{"formula": "YB12 (cubic D2f, Fm-3m, Z = 4)", "source": "measured", "volume of the unit cell": "421.9 Å³, or 8.11 Å³ per atom"}